Computed values

Li2IrBr6 in P-31m; HSE06+D3(BJ) (remark: another spin order may be lower); magnetic moment per formula unit: 1.00 μB
YZrFe4Si4 in P4/mmm; r²SCAN; net magnetic moment: 10.08 μB/formula unit